optB88-vdW+SOC predicts that Mn2AlSi (space group Immm) (remark: another spin order may be lower) has a magnetic moment of 3.85 μB per formula unit.
r2SCAN predicts that Na3SbFe2O6 (space group C2/m) has a magnetic moment of 0.00 μB per formula unit.
r2SCAN predicts that WHf2B6 (space group P6/mmm) has a magnetic moment of 0.47 μB per formula unit.
r2SCAN gives CaNi2O4 (space group Cmcm) a magnetic moment of 2.00 μB per formula unit.
HSE06 gives K3P7 (space group R3c) a magnetic moment of 0.00 μB per formula unit.
r2SCAN+rVV10 gives AuLiSe (space group Cmcm) a magnetic moment of 0.00 μB per formula unit.
r2SCAN predicts that Al4Co6Rh3Ag3 (space group Cm) (remark: another spin order may be lower) has a magnetic moment of 11.08 μB per formula unit.
r2SCAN predicts that austenitic GaMnNi2 has a magnetic moment of 4.74 μB per formula unit.
r2SCAN gives SnCo3Si (space group P4/nmm) (remark: the magnetic order is undecided) a magnetic moment of 4.18 μB per formula unit.
PBEsol predicts that Fe4Co3Ni (space group Cmmm) (remark: another spin order may be lower) has a magnetic moment of 17.15 μB per formula unit.
r2SCAN gives Ta2AgKSi4O14 (space group Cmm2) a magnetic moment of 0.00 μB per formula unit.
r2SCAN predicts that IrNa3H4 (space group I4/mmm) has a magnetic moment of 0.00 μB per formula unit.
r2SCAN predicts that KMnW2O8 (space group P-1) has a magnetic moment of 0.00 μB per formula unit.
r2SCAN gives AcSb (space group Fm-3m) a magnetic moment of 0.00 μB per formula unit.
r2SCAN gives MgRbCsGe4 (space group F-43m) a magnetic moment of 0.00 μB per formula unit.
r2SCAN gives Pd4Pt2Ag (space group R-3m) a magnetic moment of 1.74 μB per formula unit.
r2SCAN+U predicts that rhodonite (MnSiO3) (space group P-1) (remark: the magnetic order is undecided) has a magnetic moment of 1.0 μB per formula unit.
r2SCAN gives Ca5Ba3Na2B6N12 (space group P-1) a magnetic moment of 0.00 μB per formula unit.
r2SCAN predicts that Ni2Co (space group P21/m) has a magnetic moment of 3.28 μB per formula unit.
HSE06 gives Ag2PdCr (space group P4/mmm) (remark: another spin order may be lower) a magnetic moment of 4.62 μB per formula unit.
PBEsol+SOC gives ZnCoMn2 (space group P4mm) a magnetic moment of 6.72 μB per formula unit.
r2SCAN predicts that NiMnSi2 (space group Cm) has a magnetic moment of 0.00 μB per formula unit.
r2SCAN predicts that GaPt5P (space group P4/mmm) has a magnetic moment of 0.00 μB per formula unit.
r2SCAN predicts that CuS2 (space group P42/mnm) has a magnetic moment of 0.00 μB per formula unit.
PBEsol predicts that SnCo4Y (space group Cmmm) (remark: another spin order may be lower) has a magnetic moment of 4.45 μB per formula unit.
r2SCAN predicts that B2O3 (space group R3) has a magnetic moment of 0.00 μB per formula unit.
r2SCAN gives Zr2Mo2Si (space group P21/m) a magnetic moment of 0.00 μB per formula unit.
r2SCAN predicts that Gd4B3C4 (space group P2/m) has a magnetic moment of 28.20 μB per formula unit.
r2SCAN+rVV10 predicts that Cd2CsAsI2 (space group P-4m2) has a magnetic moment of 0.00 μB per formula unit.
HSE06 predicts that BaAg2O2 (space group I41/amd) has a magnetic moment of 0.00 μB per formula unit.
LAK predicts that BaSrFeSbO6 (space group F-43m) (remark: another spin order may be lower) has a magnetic moment of 5.0 μB per formula unit.
r2SCAN gives YNiSn3 (space group Cmmm) a magnetic moment of 0.00 μB per formula unit.